Simulation summary

We ran HSE06 on the (010) face of SrZrSi2O7 (space group No. 14) (SrZr termination above O, from the bulk band edges) and found that its surface electron affinity (EA) is -0.50 eV.